Calculated properties

r²SCAN+U predicts that K3FeTe2O9 (space group No. 164) has an energy above hull (E_hull) of 71 meV/atom, a Fermi-level density of states of 0.03 per eV per atom, a bare linear specific-heat coefficient γ_b of 1.1 mJ/(mol K²), a crystallographic density D_x of 5.17 g/cm³ and an energy of formation including the spin-orbit interaction of -1.522 eV per atom.
self-consistent phonons (a learned potential corrected by r²SCAN, on DFT's structure as the potential relaxed it when warm) gives trisilver arsenate (Ag3AsO4) (space group No. 218) a degree of anharmonicity σ at 600 K from SCPH with a machine-learned potential corrected to r2SCAN, neglecting zero-point vibrations of 0.40, a static ω of the softest cell-doubling phonon (T = 600 K, SCPH, r²SCAN-corrected ML potential) of 10 cm^-1, a static ω_min in the supercell (SCPH, r2SCAN-corrected ML potential, T = 600 K) of 9 cm^-1, a SCPH phonon entropy S_ph(600 K) from an ML potential with an r²SCAN correction of 370.4 J/(mol K) and a vibrational free energy at 600 K from SCPH with an r2SCAN-corrected potential of -126.0 meV/atom.